{"formula": "α-aluminum(III) oxide", "sg": "R-3c", "case": "pair made of a Cu interstitial and Zn replacing Al", "xc": "HSE06", "remark": "Zn_Al–Cu_i(+2) can rearrange into a lower defect; Zn_Al–Cu_i can rearrange into a lower defect; shallow levels aren't counted", "highest stable charge [e]": 2}
{"formula": "diamond-cubic germanium", "sg": "Fd-3m", "case": "pair made of S on a lattice site and Bi on a lattice site", "xc": "HSE06", "remark": "shallow levels aren't counted", "highest stable charge [e]": 1, "lowest stable charge [e]": -1}
{"formula": "zinc-blende SiGe", "case": "pair made of a Ge vacancy defect and P replacing Si, an ordered alloy", "xc": "HSE06", "remark": "P_Si–v_Ge(0) can rearrange into a lower defect; shallow levels aren't counted", "highest stable charge [e]": 0}
{"formula": "Si2N2O", "sg": "Cmc21", "case": "B on Si's site next to P on Si's site", "xc": "HSE06", "remark": "shallow levels aren't counted", "highest stable charge [e]": 1}
{"formula": "antiferrodistortive strontium titanium trioxide", "case": "Sr vacancy defect", "xc": "HSE06", "remark": "sensitive to the host's soft mode; the perfect host can distort, which the reference lacks; the host may rearrange around v_Sr(0); shallow levels aren't counted", "highest stable charge [e]": 0}
{"formula": "α-quartz silicon(IV) oxide", "sg": "P3221", "case": "pair made of a F interstitial and F replacing O", "xc": "HSE06", "remark": "shallow levels aren't counted", "highest stable charge [e]": 0, "lowest stable charge [e]": -2}
{"formula": "MgO", "sg": "Fm-3m", "case": "interstitial H next to interstitial H", "xc": "HSE06", "remark": "shallow levels aren't counted", "highest stable charge [e]": 2, "lowest stable charge [e]": -2}